DFT results

Sc6In2O in Fm-3m by PBEsol => density of states within about 0.2 eV of the Fermi level 1.033 states/eV per atom, shear modulus (Hill average) 46.41 GPa, Young's modulus (Hill average) 117.3 GPa, elastic constant C11 127.2 GPa, elastic constant C12 60.54 GPa, elastic constant C44 57.92 GPa